crystal; space group; case; method; remark; result
Cr1 P1 Pd1(10-10) slab; P-62m; 10.9 Å film; GGA-PBEsol; -; surface energy 1.5 J/m²
Na4P2S6 (sodium hexathiohypodiphosphate); C2/m; conduction-band electrons; HSE06 with spin–orbit coupling; -; "Seebeck coefficient at 900 K (doping 1e+18 per cm³) -630 μV/K; Seebeck coefficient at 900 K (doping 1e+19 per cm³) -433 μV/K; Seebeck coefficient at 900 K (doping 1e+20 per cm³) -245 μV/K; Seebeck coefficient at 900 K (doping 1e+21 per cm³) -93 μV/K"
Co4 In1 Sc5; P4/mmm; -; r²SCAN; -; "magnetisation 0.11 T; spin polarisation at Fermi level 19 %"
Cu3 Mg2 Ni1; R-3m; neutral antisite nickel on the copper sublattice (Ni(Cu)), 24-atom cell, from the pure elements; HSE; doubtful: it includes the strain energy of another functional's geometry; formation energy 0.1 eV
O3 Tl1 Y1; R-3; -; r²SCAN; -; "energy above hull 52 meV/atom; cohesive energy 5.22 eV/atom; density 7.83 g/cm³; formation energy with spin-orbit coupling -2.256 eV/atom"
MnRu4Ge3; I4/mmm; -; PBEsol+DMFT; -; "largest lasting moment of a d shell in the paramagnet 3.387 μB; largest instantaneous moment of a d shell 3.589 μB"
cubic CdSe(110) grown on hexagonal MoSe2(0001), coincidence cell 2; -; -; r²SCAN+rVV10 with HSE06 band edges; -; "valence offset (film less substrate) -0.671 eV; conduction offset (film less substrate) -0.682 eV"
Ga1 H12 N1 Sn3; R3m; -; r²SCAN+D3(BJ); -; calculated smallest direct gap 4.118 eV